Computed values

crystal	space group	case	method	remark	result
BaPdAu<sub>2</sub>	R-3m	-	PBEsol	-	elastic Debye temperature 168.4 K
C<sub>13</sub>H<sub>10</sub>BrNO<sub>2</sub>	P-1	-	r2SCAN+rVV10	-	elastic constant (C24) -8.2 GPa; elastic constant (C25) -0.2 GPa; elastic constant (C26) 1.2 GPa; elastic constant (C34) -0.5 GPa; elastic constant (C35) -0.9 GPa; elastic constant (C36) 0.1 GPa
In2MoSbO8	Cmmm	-	r2SCAN+U	-	rms displacement at 298 K (In, a) 0.066 Å; rms displacement at 298 K (In, b) 0.065 Å; rms displacement at 298 K (In, c) 0.053 Å; rms displacement at 298 K (Mo, a) 0.053 Å; rms displacement at 298 K (Mo, b) 0.063 Å; rms displacement at 298 K (Mo, c) 0.054 Å
CoGe2N2S2	C2/m	at 2 GPa	r2SCAN+rVV10	-	density 5.489 g/cm³; mean distance to the nearest neighbour 2.039 Å; mean distance from the Ge site to its first shell of neighbours 1.944 Å
La<sub>4</sub>MgAg	P4/mmm	-	r²SCAN	-	states at the Fermi level per eV per atom of its element (La 5d) 1.01; states at the Fermi level per eV per atom of its element (La 4f) 0.10; states at the Fermi level per eV per atom of its element (Ag 4d) 0.077
ZrTaW<sub>4</sub>	F-43m	-	r²SCAN	-	colour CIELAB (L*) 81; colour CIELAB (a*) -1; colour CIELAB (b*) -1; colour CIELAB (C*) 1
Fe<sub>7</sub>Ga<sub>4</sub>Al<sub>20</sub>	Pm-3	-	PBEsol	-	bulk modulus 131 GPa
AcAmZr2O7	Imma	-	HSE06	-	calculated least direct gap 3.29 eV
Ba<sub>2</sub>TiSi<sub>2</sub>O<sub>8</sub>	P4bm	2p3/2 core orbital of titanium	HSE06	-	binding energy from the valence band top 454.85 eV
Hf<sub>4</sub>IrAs	P4/mcc	(101) slab, d<sub>slab</sub> = 8.4 Å	r2SCAN+rVV10	-	density of states within about 0.2 eV of the Fermi level 0.822 states/eV per atom
PbSnTe<sub>2</sub>	P4/mmm	-	r2SCAN with spin–orbit coupling	The undoped crystal's own electrons and holes change the coefficient by 10 μV/K or more up to 10¹⁹ per cm³ at 300 K, up to 10¹⁹ at 600 K and up to 10²⁰ at 900 K, and the second set's often at heavier doping and lower temperature too. Those values hang on the gap, and on giving electrons and holes the same relaxation time. r2SCAN usually makes a gap too narrow. HSE06 gives these bands a gap of 0.04 eV	undoped carriers of each sign (300 K) 2.1e+18 per cm³; undoped carriers of each sign (600 K) 1.1e+19 per cm³; undoped carriers of each sign (900 K) 2.8e+19 per cm³
AgZnHgI5	P1	-	PBEsol	-	formation energy -0.5 eV/atom